First-principles data

Compound	Space group	Functional	Disagreement between the RPA's formation energy and the functional's [eV per atom]
Ru3PdGa4	P4/mmm	derived from VASP (r²SCAN) and from the RPA on formation and cohesion (on r²SCAN's orbitals)	0.011